At the r2SCAN+rVV10 level, trigonal NaLi$_2$AcBi$_2$ (#164) (at 300 K) shows a 3rd-order/2nd-order force ratio in percent for thermal displacements with classical statistics of 20, a percentage contribution of four-phonon processes to the scattering of heat-carrying phonons of 15 and a coherence contribution to lattice thermal conductivity in percent of 2.

According to r2SCAN+U+rVV10, monoclinic RbAgCoBr$_4$ (#11) has a main component V$_{zz}$ of the EFG tensor at Rb of -1.26 ×10²¹ V/m², an electric field gradient asymmetry η at the rubidium nucleus of 0.28, a Rb NQCC (absolute value) of 4.07 MHz, a highest nuclear quadrupole resonance frequency of rubidium of 2.06 MHz, a main component V$_{zz}$ of the EFG tensor at Ag of -4.15 ×10²¹ V/m² and an electric field gradient asymmetry η at the silver nucleus of 0.90.